formula & symmetry & lab value & functional & remark & result \\
\hline
Ni2Be & I4/mmm & - & r2SCAN & - & heat of formation -0.28 eV per atom \\
antifluorite Rh$_2$As & - & - & r2SCAN & metallic, and in good metals electrons carry most of the heat & Wiedemann–Franz electronic thermal conductivity at 300 K 160 W/mK; bulk/shear modulus ratio 2.65; longitudinal speed of sound 5.60 km s⁻¹; shear sound velocity 2.81 km s⁻¹; Debye-averaged speed of sound 3.15 km s⁻¹; T$_{Debye}$ 377 K; κ$_L$,min 1.0 W/mK \\
RhMn$_2$Te$_6$ & P$\bar{3}$1m & - & HSE06 & - & computed band gap 0.00 eV \\
In$_2$Ir$_5$B$_4$ & Cm & - & r2SCAN & - & optical reflectivity R at 450 nm 46 %; optical reflectivity R at 550 nm 47 %; optical reflectivity R at 633 nm 46 %; optical reflectivity R at 650 nm 47 % \\
Rb2AlHF4 & P4/mmm & - & r2SCAN & - & Rb 4p PDOS per atom integrated over occupied states 6.0; centroid of the occupied Rb 4p PDOS (E$_{VBM}$ = 0) -8.52 eV; Al 3p PDOS per atom integrated over occupied states 0.8; centroid of the occupied Al 3p PDOS (E$_{VBM}$ = 0) -3.34 eV; H 1s PDOS per atom integrated over occupied states 1.3; centroid of the occupied H 1s PDOS (E$_{VBM}$ = 0) -1.00 eV \\
NiFeSi & Pnma & - & r2SCAN & - & net spin moment 0.00 Bohr magnetons per atom \\
K3AuO & Pm-3m & - & r2SCAN+rVV10 shifted to the HSE06 gap & - & long-wavelength refractive index 2.05; high-frequency dielectric constant ε$_∞$ 4.20; refractive index at a wavelength of 589 nm 2.16; absorption threshold for vertical transitions at α = 1 μm⁻¹ 1.52 eV; computed blueshift of the absorption onset from the bandgap 0.07 eV; absorption threshold for vertical transitions at α = 10 μm⁻¹ 2.37 eV \\
β-trimagnesium diarsenide & - & Mg3As2 (cubic, Ia-3): density 3.148 g/cm³ (298 K) & r2SCAN & - & shear modulus μ 26.4 GPa; E 68.8 GPa; Poisson's ratio σ 0.30; ρ$_{calc}$ 3.49 g/cm³; bulk modulus 58.3 GPa; universal elastic anisotropy index 2.1 \\